DFT results

formula & space group & functional & unit cell volume (12 atoms) [Å³] \\
\hline
GeO$_2$ & I4$_1$/amd & GGA-PBE & 133.0 \\